Calculated properties

| Compound | Space group | System | Theory | Result |
|---|---|---|---|---|
| monoclinic FeF2·2H2O | No. 12 | - | r²SCAN+U+rVV10 | energy above hull (E_hull) 0.0 meV/atom; crystallographic density Dx 2.81 g/cm3 |
| rhombohedral HgNa4P2 | No. 166 | Hg_Na, Wyckoff 6c, x = 0, y = 0, z = 0.4, in the chemical potential limit that most favors the defect | r²SCAN+rVV10 with HSE06 band edges | ΔEf(q = +1) with the Fermi energy at the VBM 0.35 eV; ΔEf(q = -1) with the Fermi energy at the VBM 2.03 eV |
| tetragonal Ga4RhLaGe2 | No. 123 | - | r²SCAN | ε2 at 0.5 eV excluding the intraband (Drude) term 88; ε2 at 0.75 eV excluding the intraband (Drude) term 58; ε2 at 1 eV excluding the intraband (Drude) term 42; ε2 at 1.25 eV excluding the intraband (Drude) term 33; ε2 at 1.5 eV excluding the intraband (Drude) term 23; ε2 at 2 eV excluding the intraband (Drude) term 25 |
| NaCl-type barium polonide | - | - | r²SCAN+rVV10 | vibrational contribution to the free energy at 50 K 11 meV/atom; vibrational contribution to the free energy at 100 K 0.0 meV/atom; vibrational contribution to the free energy at 200 K -38 meV/atom; vibrational contribution to the free energy at 298 K -88 meV/atom; vibrational contribution to the free energy at 600 K -287 meV/atom; vibrational contribution to the free energy at 1000 K -610 meV/atom |
| Be2GeSiP4 | I-4 | temperature: 300 | r²SCAN | κL along c at 300 K (r2SCAN-BTE) 74.04 W/m·K |
| monoclinic K6Cl5F | No. 12 | - | r²SCAN+rVV10 | electron effective mass mn* (density of states) 0.47 m_e; CB effective density of states at 300 K 8e+18 per cm³; energy separation to the next conduction band 1.93 eV; hole effective mass mh* 4.9 m_e; hole DOS mass mdh 6.7 m_e; effective density of states in the valence band at 300 K 4.4e+20 per cm³ |
| trigonal Cd2RaSb2 | No. 164 | - | SCAN | formation enthalpy -0.6 eV/atom |
| orthorhombic Sr2BaNa3As2P | No. 38 | - | r²SCAN+rVV10 shifted to the HSE06 gap | calculated E_onset − Eg 0.04 eV; lowest photon energy with direct absorption coefficient α_dir ≥ 10 μm⁻¹ 2.32 eV; α_direct at λ = 589 nm 4.1 per μm; photovoltaic efficiency limit of a 0.5 μm film from direct optical transitions 26.0 % |